First-principles data

r2SCAN predicts that SnGeMoO6 in #102 (at 600 K) has a 50% quantile of the κL-weighted phonon frequency distribution of 92 cm^-1 and a 90% quantile of the κL-weighted phonon frequency distribution of 247 cm^-1.
r2SCAN predicts that barium squarate (BaC4O4) in #140 (at 600 K) has a 50% quantile of the κL-weighted phonon frequency distribution of 46 cm^-1.
r2SCAN+U gives Na2VOF4 in #15 (at 300 K) a 50% quantile of the κL-weighted phonon frequency distribution of 46 cm^-1 and a 90% quantile of the κL-weighted phonon frequency distribution of 209 cm^-1.
r2SCAN predicts that perovskite sodium metaantimonate in #62 (at 600 K) has a 50% quantile of the κL-weighted phonon frequency distribution of 89 cm^-1 and a 90% quantile of the κL-weighted phonon frequency distribution of 319 cm^-1.
r2SCAN gives Mo2Ga2C in #194 (at 600 K) a 50% quantile of the κL-weighted phonon frequency distribution of 79 cm^-1 and a 90% quantile of the κL-weighted phonon frequency distribution of 215 cm^-1.
r2SCAN gives cubic zirconium mononitride (at 300 K) a 50% quantile of the κL-weighted phonon frequency distribution of 123 cm^-1 and a 90% quantile of the κL-weighted phonon frequency distribution of 190 cm^-1.
r2SCAN+U gives CoGa2TiO6 in #146 (at 600 K) a 50% quantile of the κL-weighted phonon frequency distribution of 75 cm^-1 and a 90% quantile of the κL-weighted phonon frequency distribution of 209 cm^-1.
r2SCAN+rVV10 gives Sr2ZnSbP in #36 (at 300 K) a 50% quantile of the κL-weighted phonon frequency distribution of 43 cm^-1 and a 90% quantile of the κL-weighted phonon frequency distribution of 107 cm^-1.
r2SCAN predicts that Zn3SeS2 in #9 (at 600 K) has a 50% quantile of the κL-weighted phonon frequency distribution of 43 cm^-1 and a 90% quantile of the κL-weighted phonon frequency distribution of 81 cm^-1.
r2SCAN predicts that LaCuMnSe3 in #11 (at 300 K) has a 50% quantile of the κL-weighted phonon frequency distribution of 34 cm^-1 and a 90% quantile of the κL-weighted phonon frequency distribution of 102 cm^-1.
r2SCAN gives CuBe2GaS4 in #121 (at 600 K) a 50% quantile of the κL-weighted phonon frequency distribution of 59 cm^-1 and a 90% quantile of the κL-weighted phonon frequency distribution of 192 cm^-1.
r2SCAN gives Sr2YAlS5 in #36 (at 600 K) a 50% quantile of the κL-weighted phonon frequency distribution of 50 cm^-1 and a 90% quantile of the κL-weighted phonon frequency distribution of 174 cm^-1.
r2SCAN gives Li3AlSiO5 in #33 (at 600 K) a 50% quantile of the κL-weighted phonon frequency distribution of 92 cm^-1 and a 90% quantile of the κL-weighted phonon frequency distribution of 228 cm^-1.
r2SCAN gives BiCu3Se4 in #31 (at 300 K) a 50% quantile of the κL-weighted phonon frequency distribution of 30 cm^-1 and a 90% quantile of the κL-weighted phonon frequency distribution of 99 cm^-1.
r2SCAN gives Pt2Al3 in P-3m1 (at 600 K) a 50% quantile of the κL-weighted phonon frequency distribution of 56 cm^-1 and a 90% quantile of the κL-weighted phonon frequency distribution of 111 cm^-1.
r2SCAN predicts that SrSbO2F in P21/m (at 300 K) has a 50% quantile of the κL-weighted phonon frequency distribution of 47 cm^-1 and a 90% quantile of the κL-weighted phonon frequency distribution of 296 cm^-1.
r2SCAN predicts that orthorhombic MgB12C2 (at 600 K) has a 50% quantile of the κL-weighted phonon frequency distribution of 188 cm^-1 and a 90% quantile of the κL-weighted phonon frequency distribution of 544 cm^-1.
r2SCAN+U gives Ba2CrNbO6 in #194 (at 600 K) a 50% quantile of the κL-weighted phonon frequency distribution of 60 cm^-1 and a 90% quantile of the κL-weighted phonon frequency distribution of 247 cm^-1.
r2SCAN gives Ca2Ag3TaO6 in #12 (at 300 K) a 50% quantile of the κL-weighted phonon frequency distribution of 38 cm^-1 and a 90% quantile of the κL-weighted phonon frequency distribution of 196 cm^-1.
r2SCAN predicts that InPS4 in #82 (at 600 K) has a 50% quantile of the κL-weighted phonon frequency distribution of 39 cm^-1 and a 90% quantile of the κL-weighted phonon frequency distribution of 63 cm^-1.
r2SCAN predicts that CaRu2O6 in #162 (at 300 K) has a 50% quantile of the κL-weighted phonon frequency distribution of 81 cm^-1 and a 90% quantile of the κL-weighted phonon frequency distribution of 191 cm^-1.
r2SCAN gives Sr2ZrO4 in Pbam (at 600 K) a 50% quantile of the κL-weighted phonon frequency distribution of 71 cm^-1 and a 90% quantile of the κL-weighted phonon frequency distribution of 234 cm^-1.
r2SCAN predicts that ordered NiGe0.125Si0.875 in #2 (at 300 K) has a 50% quantile of the κL-weighted phonon frequency distribution of 73 cm^-1 and a 90% quantile of the κL-weighted phonon frequency distribution of 135 cm^-1.
r2SCAN gives scandium metaphosphate (ScP3O9) in #9 (at 300 K) a 50% quantile of the κL-weighted phonon frequency distribution of 55 cm^-1.